Calculated properties

crystal & symmetry & method & electron DOS mass m$_{de}$ [m0] & conduction band effective density of states N$_c$ at 300 K [cm^-3] & gap to the next-higher conduction band [eV] & m$_h$* [m0] & density of states effective mass of holes [m0] & VB effective density of states at 300 K [cm^-3] \\
\hline
AgTeS & P1, triclinic & r²SCAN+rVV10 & 0.55 & 1e+19 & 0.75 & 0.47 & 0.84 & 1.9e+19 \\